Simulation summary

DFT (PBEsol) predicts that tetragonal La2MgN2 [I4/mmm] has a conventional cell volume of 188.6 Å³ and a number of formula units Z of 2.